DFT results

Formula & Space group & System & Theory & Theoretical energy gap [eV] \\
\hline
triclinic ordered Zn$_{0.8}$Hg$_{0.2}$Se$_{0.2}$Te$_{0.8}$ & P1 & +2.4% biaxial strain in the (001) plane, other dimensions held & r2SCAN0 & 2.21 \\
GaBNAs & P-6m2 & +1% biaxial strain in the (0001) plane & evGW@r2SCAN & 0.38 \\
hexagonal Rb$_3$Na$_2$CuP$_2$ & P6$_3$/mmc & - & r2SCAN+rVV10 & 0.68 \\
Zr2VAuN & P4/mmm & - & HSE06 hybrid DFT & 0.00 \\